Formula & Space group & Functional & Remark & Result \\
\hline
Co$_{4}$GeSi$_{3}$ & R3 & PBEsol & - & volume of the conventional unit cell (hexagonal axes, 24 atoms) 263.2 Å³ \\
Fe$_{3}$Pt$_{6}$Mn$_{2}$Ni & C2/m & PBEsol & not the ground state & unit cell volume 324.1 Å³; number of atoms in the cell 24; volume per atom 13.50 Å³ \\
CoGeNb2O8 & C2/m & r2SCAN+U & - & conventional cell volume (Z = 2) 260.6 Å³ \\
InGaP$_{2}$ & Cm & r²SCAN & - & volume of the unit cell 365.8 Å³; number of atoms in the cell 16; volume per atom 22.86 Å³ \\
KH$_{4}$WNS$_{4}$ & I-4 & rev-vdW-DF2 & - & unit cell volume (Z = 2) 431.5 Å³; volume per atom 19.61 Å³ \\
KAsTe$_{3}$ & Immm & PBEsol & - & unit cell volume (Z = 4) 666.2 Å³; volume per atom 33.31 Å³ \\
Cd$_{3}$HgS$_{3}$Te & Cm & HSE06 & - & unit cell volume 445.3 Å³; number of formula units Z 2; volume per atom 27.83 Å³ \\
rhombohedral KZn4P3 & #166 & PBEsol & - & unit-cell volume (hexagonal axes, Z = 3) 463.5 Å³ \\
Ca$_{3}$Ni$_{2}$O$_{6}$ & R-3c & PBE+U & - & conventional cell volume (hexagonal axes) 757.0 Å³; number of formula units Z 6; volume per atom 11.47 Å³ \\
NbMoCo6 & P-6m2 & LDA & doubtful & unit cell volume (8 atoms) 88.07 Å³; volume per atom 11.01 Å³ \\
PVO$_{4}$ & I-4 & PBE & - & unit cell volume 209.1 Å³; number of atoms in the cell 12 \\
6H-SiC & P63mc & LDA & - & cell volume (12 atoms) 122.6 Å³ \\
SnGe$_{5}$Pb$_{2}$ & Cmm2 & LDA & - & unit cell volume 428.8 Å³; number of atoms in the cell 16 \\
NaAgGe$_{2}$H$_{6}$ & Pm & LDA & - & cell volume (Z = 1) 127.1 Å³ \\
TlSbO3 & R-3 & HSE06 & - & unit cell volume (hexagonal axes, Z = 6) 615.9 Å³ \\
In2Ga3YN6 & P3m1 & PET-OMAD-S (machine-learned potential) & - & cell volume 165.8 Å³; number of atoms in the cell 12; volume per atom 13.82 Å³ \\
Ca$_{3}$ZnAlAs$_{4}$ & C2 & r²SCAN & - & unit cell volume (Z = 4) 861.1 Å³; volume per atom 23.92 Å³ \\
Na2Ga2OSe3 & C2 & PBEsol & - & conventional cell volume (16 atoms) 353.2 Å³ \\
Cs2AcLaS3O & Pm & SCAN+rVV10 & - & cell volume 249.2 Å³; number of formula units Z 1; volume per atom 31.16 Å³ \\
Sc$_{6}$MnTeSe & P-62m & PBEsol & - & cell volume V 360.5 Å³; number of formula units Z 2 \\
Ga$_{12}$Si$_{36}$C$_{36}$AsN$_{11}$ & Cm & r²SCAN & - & conventional cell volume (Z = 2) 2052 Å³ \\
Au4Cu & I4/mmm & HSE06 & - & volume of the unit cell (Z = 2) 164.9 Å³ \\
MnIrO$_{4}$ & I4$_{1}$md & r2SCAN+U & - & unit cell volume 243.4 Å³; number of atoms in the cell 24; volume per atom 10.14 Å³ \\
UAs2 & P4/nmm & optB86b-vdW & - & unit cell volume (Z = 2) 124.9 Å³ \\
SnSi$_{5}$Ge$_{6}$ & Pmm2 & SevenNet-0 (machine-learned potential) & - & cell volume 274.8 Å³; number of atoms in the cell 12 \\
CaMg$_{3}$O$_{4}$ & Cmmm & r²SCAN & - & volume of the unit cell 167.4 Å³; number of formula units Z 2; volume per atom 10.46 Å³ \\
NbMo & Cmmm & r²SCAN & - & volume of the unit cell 66.65 Å³; number of formula units Z 2; volume per atom 16.66 Å³ \\
TlAg$_{16}$Ga$_{7}$Al$_{8}$S$_{32}$ & I-4 & r2SCANh & - & conventional cell volume 2762 Å³; number of atoms in the cell 128; volume per atom 21.58 Å³ \\
Sc$_{5}$In$_{2}$N$_{7}$ & R-3m & WC & - & cell volume V (hexagonal axes, Z = 3) 490.6 Å³ \\
K$_{2}$NaP & P6$_{3}$/mmc & B1WC & - & unit cell volume (8 atoms) 238.0 Å³ \\
SiSn & Cm & PET-OMAD-S (machine-learned potential) & - & unit cell volume (16 atoms) 426.5 Å³; volume per atom 26.66 Å³ \\
kawazulite (Bi$_{2}$Te$_{2}$Se) & - & optB86b-vdW & - & unit cell volume (hexagonal axes) 489.8 Å³; number of atoms in the cell 15; volume per atom 32.65 Å³ \\